triclinic CsLiBe₂I₄Br₂ in #1 by r²SCAN, static, by perturbation theory -> powder's static d 2.04 pm/V, static d for like polarisations in the best direction 3.97 pm/V